- orthorhombic Ba4SbOTe (Cmcm): r2SCAN+rVV10 density of states at the Fermi energy 0.69 per eV per atom
- cubic AgPdYLa (F-43m): r2SCAN density of states at the Fermi energy 0.76 per eV per atom
- orthorhombic AgCu5Y6 (Cmmm): r2SCAN density of states at the Fermi energy 0.54 per eV per atom
- hexagonal RhZr6Se2 (P-62m): r2SCAN density of states at the Fermi energy 0.55 per eV per atom
- rhombohedral YbRa2B6O12 (R-3): r2SCAN density of states at the Fermi energy 0.15 per eV per atom
- tetragonal SnHf3 (I4/mmm): r2SCAN density of states at the Fermi energy 0.56 per eV per atom
- monoclinic Zn8Pd3 (C2/m): r2SCAN density of states at the Fermi energy 0.24 per eV per atom
- monoclinic RhNb (P2/m): r2SCAN density of states at the Fermi energy 0.97 per eV per atom
- monoclinic Hf2ScCa3P6 (C2/m): r2SCAN density of states at the Fermi energy 0.21 per eV per atom
- orthorhombic Ga4CuNiSc2 (Amm2): r2SCAN density of states at the Fermi energy 0.25 per eV per atom
- WAlGe (F222): r2SCAN density of states at the Fermi energy 0.42 per eV per atom
- orthorhombic Ni2Ta3Hf (Fmm2): r2SCAN density of states at the Fermi energy 0.99 per eV per atom
- TaNb2Mo (F-43m): r2SCAN density of states at the Fermi energy 1.07 per eV per atom
- trigonal Cu2RhMg6 (P-3m1): r2SCAN density of states at the Fermi energy 0.36 per eV per atom
- monoclinic ReTlOBr4 (C2/m): r2SCAN+rVV10 density of states at the Fermi energy 0.071 per eV per atom
- rhombohedral Sn2NaSb2 (R-3m): r2SCAN+rVV10 density of states at the Fermi energy 0.45 per eV per atom
- rhombohedral Y8Ge3AsTe3 (R-3m): r2SCAN+rVV10 density of states at the Fermi energy 0.28 per eV per atom
- KYbGeSe4 (P21): r2SCAN+rVV10 density of states at the Fermi energy 0.41 per eV per atom
- hexagonal AlAu2Mg3Y3 (P-62m): r2SCAN density of states at the Fermi energy 0.69 per eV per atom
- rhombohedral In2AgMg4Ba (R-3m): r2SCAN density of states at the Fermi energy 0.30 per eV per atom
- monoclinic GaCu2Pd8 (C2/m): r2SCAN density of states at the Fermi energy 0.85 per eV per atom
- tetragonal In4AuCa5 (P4/mmm): r2SCAN density of states at the Fermi energy 0.46 per eV per atom
- monoclinic PdNi3Ti3As4 (Pm): r2SCAN density of states at the Fermi energy 0.21 per eV per atom
- tetragonal IrVTi2 (P42/mmc): r2SCAN density of states at the Fermi energy 0.77 per eV per atom